First-principles data

zircon-type VLuO4 | r²SCAN0 | conventional cell volume (Z = 4) 302.4 Å³ | volume per atom 12.60 Å³
CoHf2Sc (Cmcm) | r2SCAN meta-GGA | conventional cell volume 313.3 Å³ | number of atoms in the cell 16
anglesite (PbSO4) (Pnma) | rev-vdW-DF2 | conventional cell volume 320.9 Å³ | number of formula units Z 4
EuB2H8 (Fdd2) | r2SCAN meta-GGA | conventional cell volume 921.4 Å³ | number of formula units Z 8 | volume per atom 10.47 Å³
AgPtHf (I4mm) | OFR2 | conventional cell volume 103.9 Å³ | number of formula units Z 2 | volume per atom 17.32 Å³
ZnCdTe2 (P3m1) | rSCAN | conventional cell volume 126.6 Å³ | number of atoms in the cell 4
Zn2CuGaS4 (I-42m) | HSE06 hybrid DFT | conventional cell volume 311.0 Å³ | number of formula units Z 2
SnIn2GeP4 (Fmm2) | DFT (PBEsol) | conventional cell volume 750.3 Å³ | number of atoms in the cell 32
AuAg2Sb (P4/mmm) | r2SCAN meta-GGA | conventional cell volume (Z = 1) 77.28 Å³
AmPuTh8La5 (P3m1) | r2SCAN meta-GGA | conventional cell volume 501.0 Å³ | number of atoms in the cell 15
RbCsS2 (Imm2) | r2SCAN meta-GGA | conventional cell volume 324.5 Å³ | number of atoms in the cell 8 | volume per atom 40.56 Å³
HgCd4SSe4 (Cm) | PET-OMAD-S (machine-learned potential) | conventional cell volume 551.2 Å³ | number of formula units Z 2 | volume per atom 27.56 Å³
AlCoFe4Si4 (P4mm) | r2SCAN meta-GGA | conventional cell volume (10 atoms) 103.7 Å³
In2SrAs2 (P63/mmc) | r²SCAN+rVV10 | conventional cell volume (10 atoms) 280.9 Å³
Cs2SnCl2At2 (I4/mmm) | PET-MAD-S 1.6 (machine-learned potential) | conventional cell volume (Z = 2) 616.3 Å³
CaTlF5 (P4/mmm) | r2SCAN meta-GGA | conventional cell volume 84.84 Å³ | number of formula units Z 1 | volume per atom 12.12 Å³
Co2RhTi (P4/mmm) | MACE-MPA-0 (machine-learned potential) | conventional cell volume 50.66 Å³ | number of formula units Z 1 | volume per atom 12.66 Å³
SrAuSi (Pmma) | PET-OMAD-S (machine-learned potential) | conventional cell volume 142.2 Å³ | number of formula units Z 2
Al2MoO10Se2 (Pnma) | r2SCAN meta-GGA | conventional cell volume (60 atoms) 753.6 Å³
PbSnSeTe (R-3m) | PET-OMat-S (machine-learned potential) | conventional cell volume (hexagonal axes) 754.4 Å³ | number of atoms in the cell 24
SnTlYI6 (P312) | BLYP | conventional cell volume 465.0 Å³ | number of atoms in the cell 9
C3Si (Pmma) | r²SCAN-L | conventional cell volume 64.39 Å³ | number of atoms in the cell 8 | volume per atom 8.048 Å³
Mg6Pb2Se4Te3S (Fmm2) | HSE06 hybrid DFT | conventional cell volume (64 atoms) 2004 Å³
α-Ge | SCAN | conventional cell volume (8 atoms) 182.2 Å³ | volume per atom 22.77 Å³